Calculated properties

Crystal, Symmetry, Theory, Result
BaAgIn₂, "R3m, #160", r²SCAN, plasma energy ħω_p 4.21 eV; √⟨v_F²⟩ 7.01 ×10⁵ m/s; resistivity–mean free path product (ρλ) 21.1 ×10⁻¹⁶ Ω m²; lowest plasma frequency ωp 3.11 eV; ħω_p (max) 4.66 eV; figure of merit ρλ along the optimal transport axis 18.6 ×10⁻¹⁶ Ω m²
AgAu4Zn3, P4/mmm, r²SCAN, plasma energy ħω_p 8.39 eV; √⟨v_F²⟩ 13.1 ×10⁵ m/s; resistivity–mean free path product (ρλ) 9.36 ×10⁻¹⁶ Ω m²; lowest plasma frequency ωp 8.06 eV; ħω_p (max) 8.55 eV; figure of merit ρλ along the optimal transport axis 8.96 ×10⁻¹⁶ Ω m²
Ca₂PtZn₂, "C2/m, #12", r²SCAN, plasma energy ħω_p 3.55 eV; √⟨v_F²⟩ 4.54 ×10⁵ m/s; resistivity–mean free path product (ρλ) 19.9 ×10⁻¹⁶ Ω m²; lowest plasma frequency ωp 3.02 eV; ħω_p (max) 4.22 eV; figure of merit ρλ along the optimal transport axis 15.0 ×10⁻¹⁶ Ω m²
Nb3Se2S4, P3m1, r2SCAN+rVV10, plasma energy ħω_p 1.55 eV; √⟨v_F²⟩ 2.19 ×10⁵ m/s; resistivity–mean free path product (ρλ) 54.4 ×10⁻¹⁶ Ω m²; lowest plasma frequency ωp 1.01 eV; ħω_p (max) 1.76 eV; figure of merit ρλ along the optimal transport axis 42.2 ×10⁻¹⁶ Ω m²
Sr3Rh7B2, R-3m, r²SCAN, plasma energy ħω_p 3.63 eV; √⟨v_F²⟩ 3.84 ×10⁵ m/s; resistivity–mean free path product (ρλ) 15.1 ×10⁻¹⁶ Ω m²; lowest plasma frequency ωp 3.01 eV; ħω_p (max) 4.63 eV; figure of merit ρλ along the optimal transport axis 9.36 ×10⁻¹⁶ Ω m²
AgAu₂Zn₂, "P4/mbm, #127", r²SCAN, plasma energy ħω_p 7.06 eV; √⟨v_F²⟩ 11.0 ×10⁵ m/s; resistivity–mean free path product (ρλ) 11.9 ×10⁻¹⁶ Ω m²; lowest plasma frequency ωp 6.72 eV; ħω_p (max) 7.69 eV; figure of merit ρλ along the optimal transport axis 9.19 ×10⁻¹⁶ Ω m²
ZrNi₂Ga₂, "P4/nmm, #129", r²SCAN, plasma energy ħω_p 3.98 eV; √⟨v_F²⟩ 3.93 ×10⁵ m/s; resistivity–mean free path product (ρλ) 12.8 ×10⁻¹⁶ Ω m²; lowest plasma frequency ωp 2.36 eV; ħω_p (max) 4.58 eV; figure of merit ρλ along the optimal transport axis 9.84 ×10⁻¹⁶ Ω m²
YbNiH₃, "Pm-3m, #221", r²SCAN, plasma energy ħω_p 3.74 eV; √⟨v_F²⟩ 3.52 ×10⁵ m/s; resistivity–mean free path product (ρλ) 13.2 ×10⁻¹⁶ Ω m²
La3Ni6P5, Pmmn, r²SCAN, plasma energy ħω_p 2.57 eV; √⟨v_F²⟩ 2.44 ×10⁵ m/s; resistivity–mean free path product (ρλ) 19.7 ×10⁻¹⁶ Ω m²; lowest plasma frequency ωp 1.73 eV; ħω_p (max) 3.28 eV; figure of merit ρλ along the optimal transport axis 13.5 ×10⁻¹⁶ Ω m²
NiRhGa2, P4/mmm, r²SCAN, plasma energy ħω_p 5.05 eV; √⟨v_F²⟩ 5.09 ×10⁵ m/s; resistivity–mean free path product (ρλ) 11.6 ×10⁻¹⁶ Ω m²; lowest plasma frequency ωp 4.47 eV; ħω_p (max) 5.32 eV; figure of merit ρλ along the optimal transport axis 10.9 ×10⁻¹⁶ Ω m²
Sr8Pd2N, C2/m, r2SCAN+rVV10, plasma energy ħω_p 2.21 eV; √⟨v_F²⟩ 3.45 ×10⁵ m/s; resistivity–mean free path product (ρλ) 38.9 ×10⁻¹⁶ Ω m²; lowest plasma frequency ωp 1.91 eV; ħω_p (max) 2.43 eV; figure of merit ρλ along the optimal transport axis 30.9 ×10⁻¹⁶ Ω m²
TbCuAl, "P-62m, #189", r²SCAN, plasma energy ħω_p 3.53 eV; √⟨v_F²⟩ 3.69 ×10⁵ m/s; resistivity–mean free path product (ρλ) 16.2 ×10⁻¹⁶ Ω m²; lowest plasma frequency ωp 3.13 eV; ħω_p (max) 4.20 eV; figure of merit ρλ along the optimal transport axis 12.0 ×10⁻¹⁶ Ω m²
ScAgAl, "P6₃/mmc, #194", r²SCAN, plasma energy ħω_p 4.95 eV; √⟨v_F²⟩ 5.43 ×10⁵ m/s; resistivity–mean free path product (ρλ) 11.6 ×10⁻¹⁶ Ω m²; lowest plasma frequency ωp 4.08 eV; ħω_p (max) 6.36 eV; figure of merit ρλ along the optimal transport axis 7.71 ×10⁻¹⁶ Ω m²
ScAuSn, "P6₃mc, #186", r²SCAN, plasma energy ħω_p 1.48 eV; √⟨v_F²⟩ 3.37 ×10⁵ m/s; resistivity–mean free path product (ρλ) 97.5 ×10⁻¹⁶ Ω m²; lowest plasma frequency ωp 1.03 eV; ħω_p (max) 1.66 eV; figure of merit ρλ along the optimal transport axis 83.0 ×10⁻¹⁶ Ω m²
Fe₂Pd₈In, "C2/m, #12", r²SCAN, plasma energy ħω_p 4.23 eV; √⟨v_F²⟩ 4.41 ×10⁵ m/s; resistivity–mean free path product (ρλ) 15.5 ×10⁻¹⁶ Ω m²; lowest plasma frequency ωp 3.77 eV; ħω_p (max) 4.53 eV; figure of merit ρλ along the optimal transport axis 14.8 ×10⁻¹⁶ Ω m²
CrMnP, "Pnma, #62", r²SCAN, plasma energy ħω_p 1.38 eV; √⟨v_F²⟩ 1.53 ×10⁵ m/s; resistivity–mean free path product (ρλ) 43.3 ×10⁻¹⁶ Ω m²; lowest plasma frequency ωp 0.98 eV; ħω_p (max) 1.71 eV; figure of merit ρλ along the optimal transport axis 28.1 ×10⁻¹⁶ Ω m²